Computed values

| formula | symmetry | functional | dE_g/dP [meV/GPa] | calculated volume deformation potential of the band gap aV [eV] | calculated volume deformation potential of the minimum direct band gap [eV] | B [GPa] |
|---|---|---|---|---|---|---|
| RbLiSe | P4/nmm, No. 129 | r2SCAN+rVV10 | 154 | -3.93 | -4.27 | 25.6 |